1. CdZnTe2(112) (P-4m2) [zincblende (110)]/Gd2O3(110) (Ia-3) interface: r2SCAN+rVV10 separation work 0.59 J/m^2, shortest distance across the interface 1.97 Å, interfacial dipole 1.81 eV
2. AlBS3 (Cmc21), calculated at 600 K: r2SCAN+rVV10 median speed of the phonons responsible for heat conduction along the easiest heat-flow direction 3.3 km s⁻¹, median heat-carrier lifetime in the most thermally conductive direction 4.3 ps
3. Ca3SnSe4 (Pm-3m): r2SCAN enthalpy of formation -1.8 eV atom⁻¹
4. ScGaO3 (R-3): r2SCANh cell volume per atom 11 Å³/atom
5. Na(CH4ON2)Cl·H2O (C2), electrons: r2SCAN+SOC thermopower at 300 K for a doping level of 1e+18 cm⁻³ -423 μV K⁻¹, thermopower at 300 K for a doping level of 1e+19 cm⁻³ -231 μV K⁻¹, thermopower at 300 K for a doping level of 1e+20 cm⁻³ -78 μV K⁻¹
6. CaAs2O6 (P-31m), N on O's site: r2SCAN with HSE06 band edges (0/+1) CTL above the VBM 1.16 eV, (0/+1) CTL below the CBM 4.55 eV, (-1/0) CTL above the VBM 3.14 eV, (-1/0) CTL below the CBM 2.57 eV
7. diamond cubic Si (Fd-3m), Pt on Si's site next to interstitial O: HSE06 pair binding energy ((Pt_{Si}–O_{i})^{•} from Pt_{Si}^{•} + O_{i}^{×}, energy cost of separating the pair) 0.33 eV, pair binding energy ((Pt_{Si}–O_{i})^{×} from Pt_{Si}^{×} + O_{i}^{×}, energy cost of separating the pair) 0.64 eV, pair binding energy ((Pt_{Si}–O_{i})′ from Pt_{Si}′ + O_{i}^{×}, energy cost of separating the pair) 0.56 eV
8. HfPtCuSi2 (I-4m2): PBEsol (remark: without LO-TO splitting) ω_max(Γ) 556 cm-1
9. α-Zn2V2O7: Boltzmann equation in r2SCAN relative coherence contribution to the lattice thermal conductivity at 300 K (BTE, r2SCAN) 23.43 %, anisotropy factor κ_lat(max)/κ_lat(min) at T = 300 K from the BTE with the r2SCAN meta-GGA 1.34, κ_lat along the lowest-conductivity axis (T = 300 K, r²SCAN) 2.06 W/(m K), average phonon broadening relative to mode frequency at 300 K from the BTE with the r2SCAN functional 4.23 %, r2SCAN BTE lattice thermal conductivity at 300 K, averaged over x, y and z 2.40 W/(m K)
10. KBaBiCdO6 (F-43m): r2SCAN+rVV10 cell volume per atom 15 Å³/atom
11. Ba2PdCu (R3m): optPBE-vdW lowest zone-center optical phonon frequency (negative if imaginary) 51.92 cm-1
12. MgNi4In (F-43m): r2SCAN G 56.8 GPa, Young's modulus E 151 GPa, Poisson ratio (ν) 0.33, calculated density 7.89 g/cm³, K 149 GPa, universal anisotropy 0.02
13. MgS/CdxMg1−xS (x = 0.4375) (substrate: Cd0.4375Mg0.5625S(001)): HSE06+SOC Ec(Cd0.4375Mg0.5625S) - Ec(MgS) -0.761 eV, Ev(MgS) - Ev(Cd0.4375Mg0.5625S) -0.398 eV, computed Eg(MgS) 4.43 eV, computed Eg(Cd0.4375Mg0.5625S) 3.27 eV
14. Pt4NiCu5 (P4/mmm), -1% biaxial strain parallel to (001): PBEsol cell volume per atom 13 Å³/atom
15. Cs8PdI6 (Fm-3m), (100) surface: r2SCAN+rVV10 γ_surf 0.1 J/m^2
16. Hf2Pt9Sn (P4/mmm): r2SCAN unscreened free-carrier plasma energy ħω_p 1.80 eV, lowest principal unscreened plasma frequency 1.54 eV, lowest plasmon energy 13.39 eV, solar absorptance of an opaque sample 43 %, daylight transmission at 10 nm thickness 12 %, width of the hyperbolic region 0.00 eV